Calculated properties

* Y6PtTe2 [P-62m]: r2SCAN+rVV10 total magnetic moment per atom 0.23 μ_B/atom
* MnNi<sub>4</sub>Ge<sub>6</sub> [I-42m]: r2SCAN+rVV10 total magnetic moment per atom 0.40 μ_B/atom
* VAu<sub>7</sub> [I4/mmm], with the lattice vectors of VPd<sub>7</sub>: WC total magnetic moment per atom 0.29 μ_B/atom
* FeMoO4 [P-1]: r2SCAN+U total magnetic moment per atom 0.00 μ_B/atom